Computed values

[r2SCAN+SOC] Ta2CoRu5 (space group I4/mmm): unit-cell volume = 225.6 Å³, number of atoms in the cell = 16
[PBEsol] RbNa2LaI6 (space group No. 146): unit-cell volume (hexagonal axes, 30 atoms) = 1289 Å³, volume per atom = 42.97 Å³
[PET-OMat-S (machine-learned potential)] tr3-CaSi2: volume of the conventional unit cell (hexagonal axes) = 203.7 Å³, number of atoms in the cell = 9, volume per atom = 22.64 Å³
[r2SCAN] Cr3Al2B2 (space group No. 65) (remark: not the ground state): unit cell volume (14 atoms) = 148.2 Å³
[r2SCAN] YMn3AlGe (space group No. 187): unit cell volume (6 atoms) = 106.3 Å³
[LDA] Ca2SiO4 (space group P21/m) (remark: doubtful): unit cell volume (14 atoms) = 174.3 Å³, volume per atom = 12.45 Å³
[r2SCAN] Cu5O4(PO4)2 (space group No. 14): volume of the unit cell = 405.5 Å³, number of atoms in the cell = 38, volume per atom = 10.67 Å³
[PBEsol] In2AlGaP2As2 (space group P1): unit cell volume = 384.5 Å³, number of formula units Z = 2
[r2SCAN] GaP (space group No. 166): cell volume V (hexagonal axes) = 247.7 Å³, number of formula units Z = 6
[PBE+D3] InAlO3 (space group No. 167): volume of the conventional unit cell (hexagonal axes, 30 atoms) = 305.0 Å³, volume per atom = 10.17 Å³
[r2SCAN] MoGa3 (space group No. 139): volume of the conventional unit cell = 120.4 Å³, number of atoms in the cell = 8, volume per atom = 15.05 Å³
[EAM (force field)] Ag3Al5 (space group No. 38) (remark: doubtful: it relaxed to a cell whose proportions differ from the given one's by over 8%): unit cell volume = 266.7 Å³, number of atoms in the cell = 16
[r2SCAN] Th3Si2 (space group No. 127): unit-cell volume (10 atoms) = 257.2 Å³
[BEEF-vdW] NaBrF2 (space group No. 194): cell volume V = 155.8 Å³, number of formula units Z = 2
[PBEsol] Au2GaSn2 (space group No. 36): unit cell volume = 472.8 Å³, number of formula units Z = 4
[PBEsol] AgCu2Al3 (space group No. 164): unit cell volume = 84.46 Å³, number of formula units Z = 1
[SevenNet-0 (machine-learned potential)] Ag4Ga4Se7S (space group No. 1): cell volume = 406.4 Å³, number of formula units Z = 1, volume per atom = 25.40 Å³
[r2SCAN+SOC] In4NP3 (space group No. 25): volume of the unit cell = 182.4 Å³, number of formula units Z = 1
[r2SCAN+rVV10] KMgBO3 (space group P213): volume of the unit cell (Z = 4) = 311.8 Å³, volume per atom = 12.99 Å³
[MACE-MPA-0 (machine-learned potential)] GaBAs2 (space group No. 216): volume of the unit cell (64 atoms) = 1201 Å³
[SevenNet-0 (machine-learned potential)] Co2AgS4 (space group No. 227): cell volume (56 atoms) = 937.1 Å³
[PBE+D3(BJ)] NbSn3Se8 (space group No. 187): unit cell volume = 280.5 Å³, number of atoms in the cell = 12
[rVV10] C10H18Br2N4S2Sn (space group No. 2): unit cell volume (37 atoms) = 415.0 Å³, volume per atom = 11.22 Å³
[revPBE+D3(BJ)] Ga3Al2Sb5 (space group R3m) (remark: doubtful: the cell isn't fully relaxed): cell volume (hexagonal axes) = 852.2 Å³, number of atoms in the cell = 30
[PBE+D3(BJ)] WMo2S6 (space group No. 8): cell volume (18 atoms) = 310.3 Å³
[r2SCAN] TmFe6Ga6 (space group Immm): cell volume (26 atoms) = 365.6 Å³
[r2SCAN+SOC] LaZnGe (space group No. 187): unit cell volume = 69.62 Å³, number of formula units Z = 1
[r2SCAN+rVV10] NaVWO6 (space group No. 8): cell volume (18 atoms) = 226.6 Å³
[r2SCAN] MnNi3Te2Se2 (space group No. 35): cell volume V = 330.4 Å³, number of formula units Z = 2
[PBE] RuCuAl4 (space group No. 97): volume of the unit cell (12 atoms) = 185.7 Å³
[r2SCAN] SrTiP2O8 (space group No. 12): unit cell volume = 310.6 Å³, number of formula units Z = 2
[rigid-ion Morse (force field)] MgZnO2 (space group No. 156): volume of the unit cell = 94.75 Å³, number of formula units Z = 2